Calculated properties

We ran r2SCAN+rVV10 on AgBi₃ (Im3̄m) and found that its density is 10.24 g/cm³, its energy above competing phases is 233 meV/atom, its cohesive energy is 2.47 eV/atom and its states at Fermi level is 0.49 per eV per atom.
When 62.7SiO₂·30.7La₂O₃·6.5TiO₂ glass is calculated with a learned potential, the density is 4.488 g/cm³, the number density is 68.305 atoms/nm³ and the mean coordination of the cations is 5.642.
We ran r2SCAN+rVV10 on MnSn₄ (I4/mmm) (treated as non-magnetic) and found that its density is 7.67 g/cm³, its cohesive energy is 3.26 eV/atom and its states at Fermi level is 0.332 per eV per atom.
When KLaNiN₂ (R3̄m) is calculated with r2SCAN meta-GGA, the density is 4.00 g/cm³, the energy above competing phases is 274 meV/atom and the cohesive energy is 4.24 eV/atom.
When KBiTi₂O₆ (Pma2) is calculated with r2SCAN meta-GGA, the density is 5.68 g/cm³, the energy above competing phases is 17 meV/atom and the cohesive energy is 5.62 eV/atom. Measurements on K0.5Bi0.5TiO3 (alloy, tetragonal, P4mm) find a density of 5.77 g/cm³ (ceramic, 298 K, X-ray density, powder XRD Rietveld).
We ran r2SCAN+rVV10 on La₄Pd₃Bi₈ (P4̄m2) and found that its density is 9.88 g/cm³.
When RbInTe₂ (I4/mcm) is calculated with r2SCAN+rVV10, the density is 5.27 g/cm³, the energy above competing phases is -83 meV/atom and the cohesive energy is 3.02 eV/atom.
When Ga2Ge2O7 (C2/m) is calculated with r2SCAN meta-GGA, the density is 5.327 g/cm³, the mean distance to the nearest neighbour is 1.783 Å, the lattice constant a is 6.114 Å, the lattice constant b is 8.453 Å, the lattice constant c is 4.888 Å and the β of the conventional cell is 101.8 °.
When Mn3Ga2Si3O12 (Ia-3d) is calculated with r2SCAN+U, the density is 4.75 g/cm³ and the energy above competing phases is 8 meV/atom.
When Rh₇Zn (Fm3̄m) is calculated with r2SCAN meta-GGA, the density is 11.94 g/cm³, the mean distance to the nearest neighbour is 2.683 Å, the lattice constant a is 7.589 Å and the mean distance from the Zn site to its 12 nearest neighbours is 2.683 Å.
We ran r2SCAN meta-GGA on Hf3VC4 (Pm-3m) and found that its density is 11.27 g/cm³, its mean distance to the nearest neighbour is 2.269 Å, its lattice constant a is 4.539 Å, its mean distance from Hf to its 6 nearest neighbours is 2.269 Å and its mean distance from V to its 6 nearest neighbours is 2.269 Å.
When ScHf2C2 (P-3m1) is calculated with r2SCAN+D4, the density is 9.35 g/cm³ and the states at Fermi level is 0.367 per eV per atom.
We ran r2SCAN meta-GGA on Ba₄CaTiNb₂O₁₂ (Fd3̄m) and found that its density is 5.94 g/cm³, its energy above competing phases is 9 meV/atom and its cohesive energy is 6.37 eV/atom.
When MnTcO₃ (R3c) is calculated with r2SCAN+U, the density is 6.03 g/cm³ and the energy above competing phases is 15 meV/atom.
When CaFeO2 (R-3m) is calculated with r2SCAN+U, the density is 4.52 g/cm³ and the energy above competing phases is 49 meV/atom.
We ran r2SCAN+rVV10 on K₂Th₃As₃S₂ (I4/mmm) and found that its density is 6.23 g/cm³, its energy above competing phases is 65 meV/atom, its cohesive energy is 5.21 eV/atom and its states at Fermi level is 0.41 per eV per atom.
When amorphous Ga20Ge18S50Se12 is calculated with r2SCAN+rVV10 (remark: a learned potential made the glass), the density is 3.43 g/cm³.
We ran r2SCAN meta-GGA on MgGa2TiO6 (P-1) and found that its density is 4.69 g/cm³, its energy above competing phases is 30 meV/atom and its cohesive energy is 5.55 eV/atom.
When SrZn₂Sn₂ (P2₁/m) is calculated with r2SCAN meta-GGA, the density is 6.23 g/cm³, the energy above competing phases is -1 meV/atom, the cohesive energy is 2.65 eV/atom and the states at Fermi level is 0.18 per eV per atom.
When Li₁₆Cu₃₂GaGe₃Si₁₂ (I4mm) is calculated with r2SCAN meta-GGA, the density is 6.07 g/cm³, the energy above competing phases is 54 meV/atom, the cohesive energy is 3.62 eV/atom and the states at Fermi level is 0.21 per eV per atom.
We ran r2SCAN+rVV10 on SnS (P213) and found that its density is 4.71 g/cm³, its energy above competing phases is 52 meV/atom and its cohesive energy is 3.74 eV/atom. In experiments on SnS (Pnma), the cohesive energy is 3.53 eV per atom (heats of formation). In experiments on SnS (herzenbergite, GeS type, Pnma), the density is 5.197 g/cm³ (298 K, X-ray diffraction).
We ran r2SCAN+rVV10 on K₆CdO₄ (P6₃mc) and found that its density is 3.24 g/cm³, its energy above competing phases is -35 meV/atom and its cohesive energy is 2.97 eV/atom.
When Cu₂HgBeO₅ (P2) is calculated with r2SCAN+rVV10, the density is 7.52 g/cm³, the energy above competing phases is 86 meV/atom, the cohesive energy is 4.08 eV/atom and the states at Fermi level is 0.13 per eV per atom.
When V5NiIr4 (P4/mmm) is calculated with r2SCAN meta-GGA, the density is 13.4 g/cm³.
We ran r2SCAN+rVV10 on 63ZnO·37SnO₂ glass (remark: a learned potential made the glass) and found that its density is 6.165 g/cm³, its Young's modulus is 115.232 GPa, its mean coordination of the cations is 4.934, its mean bond length is 2.029 Å and its formation energy is -1.664 eV/atom.
We ran r2SCAN+rVV10 on amorphous Si35Ge34Te31 (remark: a learned potential made the glass) and found that its density is 4.51 g/cm³.
When LaAl₃Si₄ (P4̄m2) is calculated with r2SCAN meta-GGA, the density is 3.62 g/cm³, the energy above competing phases is 280 meV/atom, the cohesive energy is 4.18 eV/atom and the states at Fermi level is 0.41 per eV per atom.
We ran r2SCAN+rVV10 on Tb₃As₂S (Immm) and found that its density is 7.79 g/cm³, its energy above competing phases is -5 meV/atom and its states at Fermi level is 0.24 per eV per atom.
We ran r2SCAN meta-GGA on Al₂Cu (I4₁/amd) and found that its density is 4.403 g/cm³, its mean distance to the nearest neighbour is 2.575 Å, its lattice constant a is 2.785 Å, its lattice constant c is 22.86 Å and its shortest distance from Cu to another atom is 2.575 Å. In experiments on Al2Cu (I4/mcm), the density is 4.35 g/cm³.
When Sc₄CON₂ (P4/mmm) is calculated with r2SCAN meta-GGA, the density is 4.20 g/cm³, the energy above competing phases is 69 meV/atom, the cohesive energy is 6.60 eV/atom and the states at Fermi level is 0.13 per eV per atom.
We ran r2SCAN meta-GGA on La₉Cr₂Ti₄N₁₈ (C2/m) and found that its density is 6.33 g/cm³, its energy above competing phases is 16 meV/atom, its cohesive energy is 5.99 eV/atom and its states at Fermi level is 0.19 per eV per atom.
When K₈Bi₃Ta₅O₂₄ (Pm3̄m) is calculated with r2SCAN meta-GGA, the density is 6.97 g/cm³, the energy above competing phases is 27 meV/atom and the cohesive energy is 5.33 eV/atom.